First-principles data

compound, space group, functional, result
MoAc3N5, I4/mcm, r²SCAN, conduction-band effective mass parallel to the ab plane 0.83 m₀; electron mass parallel to the c-axis 2.9 m₀
C15H14O2, P-1, r2SCAN+rVV10, m_e* at 4° from [10−1] 2.8 m₀; m_e* along b 18 m₀
calcium thiosilicate, P21, r²SCAN, m_e* (5° from [001]) 0.42 m₀; electron effective mass at 5° from the normal to the bc plane 1.0 m₀; m_e* along b 1.4 m₀
Cs2LiPS4, P-1, r2SCAN+rVV10, m_e* at 12° from b 0.65 m₀; m_e* (9° from [001]) 1.6 m₀; electron effective mass at 8° from the normal to the bc plane 5.2 m₀
Ce2O2IBr, P4mm, r2SCAN+U, conduction-band effective mass parallel to the ab plane 1.9 m₀
CrTi5(PO4)6, P1, r2SCAN+U, effective electron mass m*_e (∥ [111]) 8.7 m₀
KNaGeO3, Pna21, r²SCAN, electron mass parallel to the c-axis 0.43 m₀; a-axis electron effective mass 0.45 m₀; m_e* along b 0.47 m₀
Ba4AsS2Br, P2/m, r2SCAN+rVV10, m_e* along b 0.31 m₀; effective electron mass m*_e (∥ [101]) 0.33 m₀; effective electron mass m*_e (∥ [10−1]) 1.3 m₀